[r2SCAN+rVV10 with HSE06 band edges] zinc-blende BeTe(110)/tetragonal Sr2TiO4(001) heterostructure: valence offset (film less substrate) = -0.257 eV, conduction offset (film less substrate) = -1.41 eV
[r2SCAN+rVV10] Pa-3 PdAs2(110) on Fm-3m HfO2(110) (remark: this method failed a lab check: work of separation): work of separation = 0.88 J/m²
[DFT (r2SCAN)] MnNi2Ga2 (P-3m1): interband ε2 (3 eV) = 14, interband ε2 (5 eV) = 8.2
[HSE12s] SrZn2SnSi (I4mm), on the lattice of SrZn2GaSi: theoretical band gap = 0.00 eV
[rev-vdW-DF2] C12H12S4 (P21/c), pressure: 2 GPa: theoretical smallest direct gap = 1.167 eV
[r2SCAN shifted to the HSE06 gap] Ca4CdO5 (I4/m): onset of direct absorption at 1 per μm = 4.58 eV, theoretical onset above band gap = 0.43 eV, onset of direct absorption at 10 per μm = 5.24 eV, direct absorption at 589 nm = 0.00 per μm, efficiency of an ideal solar cell 0.5 μm thick by direct absorption = 0.0 %
[DFT-PBEsol] HfNi7 (P-6m2): lowest optical phonon at the zone centre (negative if imaginary) = 102.4 cm⁻¹
[DFT (r2SCAN)] inverse spinel Mg2SnO4 (Imma): strongest Raman line = 656 cm-1, strongest Raman line percent of area = 47, strongest Raman line efficiency = 70 ×10⁻⁹ per cm per sr, total Raman efficiency = 150 ×10⁻⁹ per cm per sr, mean electronic permittivity = 3.24
[DFT (r2SCAN)] SrCuSeF (P4/nmm): formation energy = -2.26 eV per atom
[DFT (r2SCAN)] In14SnSb (Amm2), 121Sb Mössbauer effect: isomer shift against InSb (Sb) = -1.86 mm/s, quadrupole coupling (Sb) = 3.18 mm/s, field gradient Vzz (Sb) = -7.26 ×10²¹ V/m², field gradient's asymmetry (Sb) = 0.68
[r2SCAN+rVV10 with HSE06 band edges] Fm-3m Na2O(111) on P-6m2 InSe(0001): valence offset (film less substrate) = 0.266 eV, conduction offset (film less substrate) = 2.76 eV
[DFT (r2SCAN)] Rb3CuSi4 (Pmmn): electrons per atom (filled shells, Rb 4p) = 6.0, band centre from the valence band top (filled shells, Rb 4p) = -11.96 eV, electrons per atom (filled shells, Cu 3d) = 9.8, band centre from the valence band top (filled shells, Cu 3d) = -2.54 eV, electrons per atom (filled shells, Si 3p) = 3.1, band centre from the valence band top (filled shells, Si 3p) = -2.04 eV
[r2SCAN with HSE06 band edges] 2H-AlN, Co interstitial (Co_i) (remark: further charges may be stable): transition level above valence band (+3/+2) = 0.76 eV, transition level below conduction band (+3/+2) = 4.84 eV, transition level above valence band (+2/+1) = 1.42 eV, transition level below conduction band (+2/+1) = 4.18 eV, transition level above valence band (+1/0) = 4.16 eV, transition level below conduction band (+1/0) = 1.44 eV
[DFT (r2SCAN)] LaSc2Ag (P4/mmm): colour CIELAB (L*) = 82, colour CIELAB (a*) = -4, colour CIELAB (b*) = -1, colour CIELAB (C*) = 4
[DFT (r2SCAN)] LiZn(CO3)(OH) (Pmn21): highest polar longitudinal frequency = 3512 cm-1
[hybrid DFT (HSE06)] Cu2ZnSiSe4 (Pmn21): theoretical widest gap near the Fermi level = 1.695 eV, theoretical gap between filled and empty levels = 1.695 eV [measured: band gap 2.2 eV (orthorhombic, wurtzite-derived)]
[DFT-PBEsol] Rb2TlKH4 (Cmmm), fixed CsRb2KH4 cell: lowest optical phonon at the zone centre (negative if imaginary) = -266.1 cm⁻¹
[isotropic Eliashberg theory in r2SCAN] TaMo2S6 (P63/mcm): superconducting temperature by isotropic Eliashberg theory in r2SCAN = 0.9 K
[DFT (r2SCAN)] CdRhF5 (C2/c): nearest neighbours (Rh–F) = 1.96 Å, nearest neighbours (Cd–F) = 2.15 Å
[r2SCAN with HSE06 band edges] zinc-blende ZnSe (F-43m), W on Zn's site: zero phonon line (hole capture at charge +1) = 1.25 eV, relaxation energy (hole capture at charge +1) = 0.43 eV, mean phonon energy (hole capture at charge +1) = 22 meV, lower bound on the Huang Rhys factor (hole capture at charge +1) = 19.7, classical barrier to nonradiative capture (hole capture at charge +1) = 0.40 eV, emission peak if radiative (hole capture at charge +1) = 0.82 eV
[DFT (r2SCAN)] Zr2GaSi (Amm2): shear modulus = 88.0 GPa, Young's modulus = 217 GPa, Poisson ratio = 0.23, density = 6.31 g/cm³, hydrostatic bulk modulus = 134 GPa, universal anisotropy index = 0.63
[DFT (r2SCAN)] LaCu6 (P21/c) (remark: metallic, and in good metals electrons carry most of the heat): bulk over shear modulus = 3.52, longitudinal sound speed = 4.19 km/s, transverse sound speed = 1.90 km/s, mean sound speed = 2.14 km/s, Debye temperature = 260 K, minimum lattice thermal conductivity = 0.73 W/(m K)
[DFT (r2SCAN)] TiNbNi (Ima2): formation energy = -0.23 eV per atom
[DFT-PBEsol] La2Pt3AgGe4 (P-4m2), neutral vacant Ge site (Va_Ge) (site 2 of 3), supercell of 30 atoms: density of states within about 0.4 eV of the Fermi level = 0.496 states/eV per atom